Computed values

## orthorhombic LaGdHf$_{2}$O$_{7}$ in Imma, neutral O vacancy (VO), 4e site (0, 0.25, 0.83), under O-rich conditions
r2SCAN results
unrelaxed formation energy: 6.73 eV
change of net moment: 0.0 μB

## C-type Lu$_{2}$Si$_{2}$O$_{7}$, neutral O vacancy (VO), O-rich chemical potential, lattice site 2c, frac. coords. [0, 0, 0.5]
r2SCAN results
unrelaxed formation energy: 6.71 eV
change of net moment: 0.0 μB

## tetragonal ordered In$_{0.5}$Al$_{0.5}$Sb in I$\bar{4}$2d, neutral Sb vacancy (VSb), Sb-rich chemical potentials
r²SCAN+rVV10 results
unrelaxed formation energy: 3.92 eV
change of net moment: 0.9 μB

## orthorhombic Ca$_{2}$Ge in Pnma, neutral Ge vacancy (VGe), Ge-rich chemical potentials
r2SCAN results
unrelaxed formation energy: 3.46 eV
change of net moment: 1.9 μB

## orthorhombic KSc$_{2}$F$_{7}$ in Cmmm, neutral K vacancy (VK), K-rich chemical potentials
r2SCAN results
unrelaxed formation energy: 8.02 eV
change of net moment: 1 μB

## monoclinic Ca$_{4}$Al$_{2}$Si$_{2}$O$_{11}$ in C2, neutral Al vacancy (VAl), Al-rich chemical potentials
r2SCAN results
unrelaxed formation energy: 14.32 eV
change of net moment: 1 μB

## CuNb13O33 in C2/m, neutral Cu vacancy, Cu-rich
r2SCAN results
unrelaxed formation energy: 0.80 eV

## LaFeN3 in P-1, neutral Fe vacancy, Fe-rich
r2SCAN results
unrelaxed formation energy: 2.41 eV
change of net moment: 0.2 μB

## Ga3AlO6 in P-1, neutral O vacancy, site 2i at 0.13 0.99 0.25, O-rich
r2SCAN results
unrelaxed formation energy: 5.12 eV
change of net moment: 0.0 μB

## tetragonal TaAs in I4$_{1}$md, neutral Ta vacancy (VTa), Ta-rich chemical potentials
r2SCAN results
unrelaxed formation energy: 3.41 eV
change of net moment: 0.0 μB